Calculated properties

At the MACE-MPA-0 (machine-learned potential) level, zinc-blende gallium nitride (F-43m, #216) shows a cell volume of 93.44 Å³ and a number of atoms in the cell of 8.
According to r²SCAN, In2 N3 Sc1 (P-3m1, #164) has a volume of the unit cell (Z = 1) of 73.18 Å³.
At the PET-OMat-S (machine-learned potential) level, FeCo6Sb (P4/mmm) shows a cell volume V (8 atoms) of 94.97 Å³ and a volume per atom of 11.87 Å³.
At the r2SCAN+rVV10 level, BiTeS4 (P1) shows a unit cell volume (Z = 8) of 1373 Å³ and a volume per atom of 28.60 Å³.
According to HSE, Ge1 Si1 Ta2 Ti2 (P4mm, #99) has a cell volume V of 94.55 Å³ and a number of formula units Z of 1.
According to AM05, magnesium sulfide (MgS) (R3m, #160) has a cell volume V (hexagonal axes) of 409.6 Å³ and a number of formula units Z of 9.
According to r²SCAN, Ba3Zn7O10 (Pmmm) has a volume of the unit cell (20 atoms) of 258.0 Å³.
At the r²SCAN level, Au1 Ba2 Pd1 (Fm-3m, #225) shows a cell volume of 484.0 Å³ and a number of formula units Z of 4.
According to GGA-PBEsol, Pd5 Ta1 (P2/m, #10) has a unit cell volume (6 atoms) of 89.11 Å³ and a volume per atom of 14.85 Å³.
At the SevenNet-0 (machine-learned potential) level, Ca1 O3 Pd1 (P6322, #182) shows a cell volume of 139.1 Å³ and a number of atoms in the cell of 10.
According to r2SCAN+rVV10, Cs3NbBr7 (Cm) has a cell volume (22 atoms) of 862.2 Å³.
According to r²SCAN, Ca2 K1 O10 Ta3 (Amm2, #38) has a unit-cell volume (Z = 2) of 457.3 Å³ and a volume per atom of 14.29 Å³.